formula	space group	system	theory	remark	result
ordered PbCd0.5Zn0.5Se2	Pm	under 0.5 GPa pressure	DSH	-	calculated VBM–CBM gap 2.12 eV
WNa3O3F3	R3	uniaxial [0001] strain of +2.4%	GGA-PBEsol	-	low-frequency dielectric constant 6.5
Au3Ag3Al2	P-62m	(10-10) surface, 6.3 Å film	r²SCAN	doubtful: it includes the strain energy of another functional's geometry	γ_surf 1.08 J/m^2
Bi2S2Te	Immm	-	GGA-PBEsol	doubtful	average high-frequency dielectric constant 19.30; n_avg (long-wavelength limit, mean over directions) 4.393